Calculated properties

Crystal  Space group  Functional  Result
Sr5Al2As6  Pbam  r²SCAN+rVV10 shifted to the HSE06 gap  refractive index for 589 nm light polarised parallel to the a-axis 3.30; nb(589 nm) 3.45; RI at 589 nm (along c) 3.55
Na2Cr2AsS6  C2/m  r²SCAN shifted to the HSE06 gap  refractive index (589 nm, nearly ⊥ ab plane) 2.75; refractive index at 589 nm in a direction 3° from the a axis 3.55; nb(589 nm) 3.55